Calculations on Mg<sub>2</sub>Si<sub>3</sub> (Pnnm) with rev-vdW-DF2 (remark: doubtful: the cell isn't fully relaxed) yield a cell volume of 198.1 Å³, a number of formula units Z of 2 and a volume per atom of 19.81 Å³.

Calculations on SnPbO<sub>2</sub>S (I4mm) with SevenNet-l3i5 (machine-learned potential) yield a cell volume (10 atoms) of 174.0 Å³ and a volume per atom of 17.40 Å³.